Calculated properties

r2SCAN+rVV10 run on ScPd₆Sn₂ (space group P6̄2m) finished: density of states N(E) averaged over approximately E_F ± 0.2 eV = 0.283 states/eV per atom
r2SCAN meta-GGA run on Ni₃RhPt₂ (space group P4/mmm) finished: d ln μ/d ln V of the magnetic moment μ = 0.76, bulk modulus = 234 GPa
r2SCAN meta-GGA run on U₂SeS (space group R3̄m) finished: reflectance at 450 nm = 37 %, reflectance at 550 nm = 49 %, reflectance at 633 nm = 52 %, reflectance at 650 nm = 53 %
HSE06 hybrid DFT run on Zn₀.₈₅₇Mg₀.₁₄₃V₂O₆ (space group C2/m), disordered solid solution finished: energy gap to the conduction band edge at the zone-boundary point k = (0.5, 0.5, 0) = 3.90 eV, E_c(k ≈ (0.47, 0.36, 0.34)) − E_VBM = 3.90 eV, energy gap to the conduction band edge at the zone-boundary point k = (0, 0, 0.5) = 3.97 eV, E_c(k ≈ (0.83, 0, −0.24)) − E_VBM = 4.22 eV, energy gap to the conduction band edge at the zone-boundary point k = (1, 0, −0.5) = 4.26 eV
HSE06 hybrid DFT run on c-boron nitride, N antisite on the B site finished: (-/2-) CTL above the VBM = 5.48 eV, (-/2-) CTL below the CBM = 0.32 eV
r2SCAN+rVV10 with HSE06 band edges run on Immm CsS(011) on C2/m As2Te3(201) finished: valence band offset ΔE_v (positive if lower in the substrate) = 0.298 eV, conduction band offset ΔE_c (positive if lower in the substrate) = 2.34 eV
r2SCAN + SOC run on pyrochlore Lu2Ge2O7 (space group Fd-3m), electrons finished: maximum S²σ/τ at 300 K = 2.4 ×10¹⁰ W/(m K² s), maximum S²σ/τ at 600 K = 6.5 ×10¹⁰ W/(m K² s), maximum S²σ/τ at 900 K = 12 ×10¹⁰ W/(m K² s)
r2SCAN meta-GGA run on YScCu₂Te₄ (space group P2/m) finished: lattice parameter a = 6.877 Å, cell parameter along the b axis = 4.278 Å, cell parameter along the c axis = 7.450 Å, ρ_calc = 5.851 g/cm³, nearest-neighbor distance averaged over all atoms = 2.694 Å, angle between the a and c axes of the conventional cell = 92.60 deg
HISS run on CrFeSi (space group F4̄3m) finished: calculated widest band gap in the vicinity of the Fermi level = 1.508 eV, calculated energy of the lowest unoccupied state relative to the highest occupied state = 1.508 eV
r2SCAN meta-GGA run on MgBeSi₂As₄ (space group I4̄) (remark: signs depend on the cell's orientation) finished: r63 (ionic) = -0.51 pm/V, r41 (ionic) = -0.65 pm/V, r13 (ionic) = 0.03 pm/V, r51 (ionic) = 0.07 pm/V
r2SCAN meta-GGA run on Hf2AgAs4 (space group P-4m2) finished: density of states N(E) averaged over approximately E_F ± 0.2 eV = 0.146 states/eV per atom
r2SCAN meta-GGA run on Ca₃Sc₄O₉(21̄1̄9) surface (space group R3) finished: surface formation energy = 1.39 J/m²
HSE06 hybrid DFT run on Sb₂GeS (space group I4̄2d) finished: calculated energy gap = 0.00 eV
r2SCAN meta-GGA run on La₆AgIn (space group I4/mmm) finished: E_form = -0.22 eV atom⁻¹
r2SCAN meta-GGA run on SrMg₂S₃ (space group P3̄m1) finished: effective hole mass parallel to the ab plane = 1.4 m_e, m_h* (∥ c) = 0.34 m_e
r2SCAN+rVV10 run on RbY₃Ag₂Te₆ (space group C2/m) finished: 4p orbital population per Rb atom (occupied states) = 6.0, occupied Rb 4p band center relative to the valence band maximum = -11.01 eV, 4d orbital population per Ag atom (occupied states) = 9.9, occupied Ag 4d band center relative to the valence band maximum = -4.42 eV, 4d orbital population per Y atom (occupied states) = 1.9, 5s orbital population per Te atom (occupied states) = 1.8
HSE06 + SOC run on HgCd7Te8 (space group F-43m) finished: intrinsic Seebeck coefficient at 600 K = -568 μV/K, intrinsic Seebeck coefficient at 900 K = -370 μV/K
r2SCAN+rVV10 run on Y5GeTe4 (space group I4/m) (remark: metallic, and in good metals electrons carry most of the heat) finished: ratio of bulk modulus to shear modulus = 1.81, longitudinal speed of sound = 4.38 km/s, shear sound velocity = 2.47 km/s, average elastic wave velocity v_m = 2.74 km/s, Debye temperature = 268 K, theoretical minimum κ_L = 0.56 W/mK
r2SCAN meta-GGA run on YAlGe₂ (space group I4/mmm) finished: K_0 = 67 GPa
r2SCAN meta-GGA run on Tl3HgZn2F9 (space group P-3m1) finished: avg. Bader vol. (Tl) = 25.8 Å^3, avg. Bader vol. (Hg) = 16.8 Å^3, avg. Bader vol. (Zn) = 8.4 Å^3, avg. Bader vol. (F) = 13.1 Å^3
r2SCAN+U run on manganese(IV) carbonate (space group P2₁/c), at a temperature of 600 K finished: median group velocity of heat-carrying phonons along the direction of lowest thermal conductivity = 2.1 km/s, median lifetime of heat-carrying phonons along the direction of lowest thermal conductivity = 3.8 ps
r2SCAN meta-GGA run on MgMn₅Se₆ (space group C2/m) finished: calculated derivative of the smallest direct gap with respect to ln V = 3.31 eV, d ln μ/d ln V of the magnetic moment μ = 0.19, bulk modulus = 71.3 GPa
r2SCAN meta-GGA run on indium gallium zinc oxide (space group P2/m), F interstitial paired with a Si dopant on a Ga site, ordered mixed crystal (remark: Si_Ga–F_i(0) can rearrange into a lower defect; Si_Ga–F_i can rearrange into a lower defect) finished: (+/0) CTL above the VBM = -0.15 eV
HSE06+BSE run on SiC (space group P42/mnm), +1.6% biaxial strain in the (001) plane, other dimensions held finished: n at 589 nm including e–h interaction = 2.694 [measured: unstrained SiC (α, P63mc): refractive index 2.63]
r2SCAN meta-GGA run on TiNiPdPt (space group I4̄m2) finished: 5d orbital population per Pt atom (occupied states) = 9.0, occupied Pt 5d band center relative to the Fermi level = -3.78 eV
r2SCAN meta-GGA run on Yb3BiRu4O14 (space group R-3m) finished: orbital-resolved DOS at E_F for Yb 5d (eV⁻¹ per Yb atom) = 0.026, orbital-resolved DOS at E_F for Yb 4f (eV⁻¹ per Yb atom) = 3.95, orbital-resolved DOS at E_F for Bi 6s (eV⁻¹ per Bi atom) = 0.083, orbital-resolved DOS at E_F for Bi 6p (eV⁻¹ per Bi atom) = 0.032, orbital-resolved DOS at E_F for Ru 4d (eV⁻¹ per Ru atom) = 0.85, orbital-resolved DOS at E_F for O 2p (eV⁻¹ per O atom) = 0.14
r2SCAN with HSE06 band edges run on Hf₂ON₂ (space group P1), Fe dopant on a Hf site, position 1a, x/a = 0.53, y/b = 0.76, z/c = 0.72 (remark: further charges may be stable) finished: ZPL position for hole capture by a center of charge -2 = 2.09 eV, relaxation energy for hole capture in charge state -2 = 0.70 eV, average phonon energy ⟨ħω⟩ for hole trapping at a defect of charge -2 = 54 meV, lower limit on the Huang–Rhys factor for hole capture by a center of charge -2 = 13.1, classical barrier ΔE_b for non-radiative hole capture in the -2 charge state = 0.68 eV, peak emission energy E_em for hole capture at charge -2 (if radiative) = 1.39 eV
DFT-LDA run on thortveitite (scandium pyrosilicate), biaxial ε_∥ = +3%, (100) plane finished: E_strain = 14.56 meV atom⁻¹, average in-plane normal stress (+ tensile, − compressive) = 7.157 GPa
HSE06 hybrid DFT run on Na2Sr3Cl8 (space group C2/m) finished: calculated smallest direct band-gap energy E_g,dir = 6.53 eV, calculated energy gap including spin-orbit interaction = 6.52 eV
r2SCAN meta-GGA run on Mg₂CuAl₃ (space group P6₃/mmc) finished: DOS at E_F = 0.34 per eV per atom
r2SCAN+U run on CuZn2(AsO4)2 (space group P-1) (remark: without scattering by spins) finished: BTE-calculated LTC along the a axis at 300 K using r2SCAN+U = 7.32 W/mK, b-axis lattice thermal conductivity κ_l at T = 300 K from Boltzmann transport theory at the r²SCAN+U level = 6.05 W/mK, c-axis lattice thermal conductivity at 300 K from the Boltzmann transport equation with r2SCAN+U = 4.50 W/mK, phonon thermal conductivity κ_ph in the direction where it is highest, from the Boltzmann equation with r2SCAN+U at 300 K = 7.62 W/mK, directionally averaged isotopically pure lattice thermal conductivity κ_lat at 300 K from the Boltzmann transport equation with r²SCAN+U = 5.83 W/mK
r2SCAN+rVV10 with HSE06 band edges run on In₃AsSe₃ (space group Cm), Cl dopant on a Se site, Wyckoff site 2a, (x, y, z) = (0.18, 0, 0.09), atomic chemical potentials minimizing the defect formation energy finished: formation energy with the Fermi level at midgap = 0.09 eV